First-principles data

Calculations on In₃Al₃Sb₂As₄ (space group P3m1) with AM05 yield a unit cell volume of 337.3 Å³ and a number of atoms in the cell of 12.

With PET-MAD-S 1.6 (machine-learned potential), we obtain for Al₂PSb (space group P3m1) a unit cell volume of 397.0 Å³ and a number of formula units Z of 4.

With r2SCAN, we obtain for ScTiN₂ (space group P4/nmm) a unit cell volume (Z = 2) of 82.96 Å³.

With MACE-MPA-0 (machine-learned potential), we obtain for CaIn4Zn2 (space group I4/mmm) a unit cell volume of 342.5 Å³ and a number of atoms in the cell of 14.

With r²SCAN+rVV10, we obtain for YSc₃Zr₁₀O₂₆ (space group P1̄) a unit cell volume (Z = 1) of 461.2 Å³.

With rigid-ion Morse (force field), we obtain for BaCaTi₂O₆ (space group Pmm2) (remark: doubtful: it relaxed to a cell whose proportions differ from the given one's by over 8%) a unit cell volume of 121.1 Å³ and a number of formula units Z of 1.

With MACE-MPA-0 (machine-learned potential), we obtain for Al₅NAs₄ (space group Imm2) a unit cell volume (Z = 2) of 407.1 Å³.

With PET-OMAD-S (machine-learned potential), we obtain for MgSnO3 (space group R3c) a unit cell volume (hexagonal axes, 30 atoms) of 336.1 Å³.

Calculations on Zr₃SnO₈ (space group Cmm2) with r2SCAN yield a unit cell volume (Z = 2) of 273.6 Å³ and a volume per atom of 11.40 Å³.

Calculations on C₁₀H₁₈Br₂N₄S₂Sn (space group P1̄) with r²SCAN+D3(BJ) yield a unit cell volume (37 atoms) of 411.7 Å³ and a volume per atom of 11.13 Å³.

With r²SCAN+SOC, we obtain for BaZn₂Pb₃S₆ (space group C2/m) a unit cell volume of 615.8 Å³ and a number of formula units Z of 2.

Calculations on CrAl12 (space group Im-3) with MACE-MPA-0 (machine-learned potential) yield a unit cell volume of 417.5 Å³ and a number of atoms in the cell of 26.